Simulation summary

compound; space group; method; number of 3p electrons per potassium atom in filled states; occupied K 3p band center relative to the valence band maximum [eV]; number of 5s electrons per indium atom in filled states; occupied In 5s band center relative to the valence band maximum [eV]; number of 5p electrons per indium atom in filled states; number of 4p electrons per selenium atom in filled states
KIn5Se8; #12; r2SCAN+rVV10; 6.0; -13.81; 1.0; -5.59; 1.6; 4.6